DFT results

formula; symmetry; case; method; result; measured
RbF·H2O; Pnma; -; r2SCAN meta-GGA; "molar heat capacity at constant volume at 50 K 32.0 J/(mol K); molar heat capacity at constant volume at 100 K 52.5 J/(mol K); molar heat capacity at constant volume at 200 K 69.0 J/(mol K); molar heat capacity at constant volume at 298 K 78.0 J/(mol K); molar heat capacity at constant volume at 600 K 94.5 J/(mol K); molar heat capacity at constant volume at 1000 K 105.0 J/(mol K)"; -
Sb4 Ti3 Zr1; R3; -; r2SCAN meta-GGA; "energy above hull (E_hull) 50 meV atom⁻¹; energy of cohesion 4.32 eV per atom; electronic density of states at the Fermi level N(EF) 0.51 per eV per atom; unrenormalized Sommerfeld coefficient γ0 9.68 mJ/(mol K²); mass per unit volume 7.31 g/cm³; formation energy with SOC -0.579 eV per atom"; -
Ca1 Mg1 Sn1; Pnma; -; r2SCAN meta-GGA; "vibrational entropy at 50 K 11.1 J/(mol K); vibrational entropy at 100 K 37.2 J/(mol K); vibrational entropy at 200 K 78.9 J/(mol K); vibrational entropy at 298 K 106.8 J/(mol K); vibrational entropy at 600 K 157.8 J/(mol K); vibrational entropy at 1000 K 195.6 J/(mol K)"; -
C1 Hf3 N3 Ti1; Pmmm; -; r2SCAN meta-GGA; "wavenumber of the lowest-lying optical phonon at the Brillouin zone centre (negative if imaginary) 120.1 1/cm; average linear thermal expansion coefficient at 300 K 6.653 ppm/°C; average Grüneisen parameter at 300 K 1.922; heat capacity Cp at 300 K 157.84 J/(mol K); third-law entropy at 298.15 K 163.20 J/(mol K)"; -
Al3 Sc2 Zn3; Pm; -; r2SCAN meta-GGA; "energy above hull (E_hull) 55 meV atom⁻¹; energy of cohesion 3.28 eV per atom; electronic density of states at the Fermi level N(EF) 0.43 per eV per atom; unrenormalized Sommerfeld coefficient γ0 8.08 mJ/(mol K²); mass per unit volume 4.59 g/cm³"; -
TiCu4As2P2; R-3m; -; PET-MAD, harmonic, at constant volume, on a structure that the potential relaxed and DFT didn't; harmonic heat capacity at 298 K by a learned potential 208.8 J/(mol K); -
Nb; Im-3m; -; r2SCAN meta-GGA; "energy above hull (E_hull) 0.0 meV atom⁻¹; energy of cohesion 6.43 eV per atom; electronic density of states at the Fermi level N(EF) 1.42 per eV per atom; unrenormalized Sommerfeld coefficient γ0 3.34 mJ/(mol K²); mass per unit volume 8.57 g/cm³"; cohesive energy = 720.7 kJ/mol, Sommerfeld coefficient = 7.79 mJ/(mol K²) (bcc), density = 8.57 g/cm³ (cubic, 298 K)
Cs1 Fe1 O2; Pbca; temperature: 300; PET-OMat, anharmonic (SCPH), at 300 K, on a structure that the potential relaxed and DFT didn't; "equilibrium volume at 300 K (SCPH, MLIP) 19.84 Å³/atom; MLP-based SCPH phonon entropy Sph at 300 K 127.6 J/(mol K)"; -
KLi3Fe(C2O4)3; C2/c; -; r2SCAN+U; "molar heat capacity at constant volume at 50 K 80 J/(mol K); molar heat capacity at constant volume at 100 K 170 J/(mol K); molar heat capacity at constant volume at 200 K 288 J/(mol K); molar heat capacity at constant volume at 298 K 359 J/(mol K); molar heat capacity at constant volume at 600 K 469 J/(mol K); molar heat capacity at constant volume at 1000 K 524 J/(mol K)"; -
Ba1 Ga2 O7 Sb2; R32; -; r2SCAN meta-GGA; "molar heat capacity at constant volume at 50 K 72 J/(mol K); molar heat capacity at constant volume at 100 K 130 J/(mol K); molar heat capacity at constant volume at 200 K 197 J/(mol K); molar heat capacity at constant volume at 298 K 235 J/(mol K); molar heat capacity at constant volume at 600 K 278 J/(mol K); molar heat capacity at constant volume at 1000 K 292 J/(mol K)"; -
ilmenite-type LiAsO3; -; element: Li; r2SCAN+rVV10, harmonic, at constant volume; harmonic vibrational heat capacity at 298 K calculated with r2SCAN 84.5 J/(mol K); -
Pb3SbBr3; P21/m; -; r2SCAN+rVV10; "vibrational entropy at 50 K 95.2 J/(mol K); vibrational entropy at 100 K 192.5 J/(mol K); vibrational entropy at 200 K 306.6 J/(mol K); vibrational entropy at 298 K 374.5 J/(mol K); vibrational entropy at 600 K 495.6 J/(mol K); vibrational entropy at 1000 K 585.2 J/(mol K)"; -
In2 La9 Y1; P4/mmm; -; r2SCAN meta-GGA; "energy above hull (E_hull) 21 meV atom⁻¹; energy of cohesion 3.93 eV per atom; electronic density of states at the Fermi level N(EF) 1.04 per eV per atom; unrenormalized Sommerfeld coefficient γ0 29.3 mJ/(mol K²); mass per unit volume 6.34 g/cm³"; -
Cu2 Ga1 Ti1; F-43m; -; r2SCAN meta-GGA; "energy above hull (E_hull) 81 meV atom⁻¹; energy of cohesion 4.03 eV per atom; electronic density of states at the Fermi level N(EF) 0.51 per eV per atom; unrenormalized Sommerfeld coefficient γ0 4.84 mJ/(mol K²); mass per unit volume 7.60 g/cm³"; -
NbP2; C2/m; +3.6% uniaxial strain along [010]; PBEsol+DMFT; linear specific heat coefficient γ 0.657 mJ/(mol K²); -
Si3 Y2; Cmcm; -; r2SCAN meta-GGA; "energy above hull (E_hull) 44 meV atom⁻¹; energy of cohesion 5.16 eV per atom; electronic density of states at the Fermi level N(EF) 0.36 per eV per atom; unrenormalized Sommerfeld coefficient γ0 4.25 mJ/(mol K²); mass per unit volume 4.35 g/cm³"; -